According to r2SCAN+rVV10, Na1 O7 Ta2 Tl1 (space group Imma, orthorhombic) has a net spin moment of 0.0 μ_B/atom.
At the r2SCAN meta-GGA level, Fe1 Pt9 V2 (space group P4/mmm, tetragonal) shows a net spin moment of 0.0 μ_B/atom.
According to r2SCAN meta-GGA, Co3 Pd1 Rh1 (space group Cmcm, orthorhombic) has a net spin moment of 1.4 μ_B/atom.
According to LAK, BaVO3 (space group Pm-3m) (-3% uniaxial strain along [111]) (remark: doubtful) has a net spin moment of 0.2 μ_B/atom.